First-principles data

crystal  symmetry  method  remark  net magnetic moment per formula unit [μB]
SrCaSmBiO6  Pc  r2SCAN+rVV10  4f moments left out  0.00
Ti9In3O2  C2/m  r2SCAN meta-GGA  -  0.00
SiPN3  Cc  DFT (PBE)  -  0.00
Cs2HgTe  Fm-3m  r2SCAN meta-GGA  -  0.00
Fe5Ni6Ge  C2/m  r2SCAN meta-GGA  another spin order may be lower  18.07
RbCaNpCl6  P-31c  r2SCAN+rVV10  -  4.00
KY2MnO5  Immm  r2SCAN+U  -  0.00
MnPtRhO6  P-31c  r2SCAN meta-GGA  -  1.00
Tl2PaPuSe4  P2/m  r2SCAN+rVV10  -  0.00
Mg2Ir2Ge  Immm  r2SCAN meta-GGA  -  0.00
BaAuGe  Fmm2  r2SCAN meta-GGA  -  0.00
InTe3  P4/nmm  r2SCAN+rVV10  -  0.00
Ti4PdBi2  I4/mcm  r2SCAN meta-GGA  -  0.00
IrO3F  P2_1/c  r2SCAN+rVV10  the magnetic order is undecided  0.9
K3AlH6 (potassium hexahydridoaluminate)  Fm-3m  HSE06 hybrid DFT  -  0.00
NaBeF3  Pm-3m  PBE0  -  0.00